With r²SCAN+rVV10 with HSE06 band edges, we obtain for C2/m Al2O3(100) on Fm-3m NiO(100) an E$_v$(film) - E$_v$(substrate) of -1.39 eV and an E$_c$(film) - E$_c$(substrate) of 0.62 eV. Calculations on RbGeSbI6 [P312] with SevenNet-0 (machine-learned potential) yield an E$_f$ of -0.77 eV/atom.